DFT results

With PBE+U, we obtain for Au2MnF6 (P42/mnm) a unit cell volume (18 atoms) of 277.7 Å³ and a volume per atom of 15.43 Å³.